DFT results

Formula	Symmetry	System	Theory	Result
tetragonal WCo$_{2}$Si$_{2}$	I4/mmm, No. 139	Mo$_\text{W}$ defect, substituted fraction x = 1/5	PBEsol	substitution energy -0.60 eV
C7H9N3O	P21/c	-	HSE06	theoretical band gap 3.70 eV
rhombohedral ZnYAsO	R$\bar{3}$m, No. 166	at T = 600 K	r2SCAN	lattice thermal conductivity 2.6 W/(m K); isotopically pure lattice thermal conductivity 2.7 W/(m K); lattice thermal conductivity in 100 nm grains 2.0 W/(m K); lattice thermal diffusivity 1.1 mm²/s; isochoric heat capacity 2.32 MJ/(m³ K); heat capacity weighted anharmonic linewidth percent of frequency 6.1
cubic Cr$_{4}$InMgSe$_{8}$	F$\bar{4}$3m, No. 216	-	r2SCAN	site moments (Cr) 3.10 μB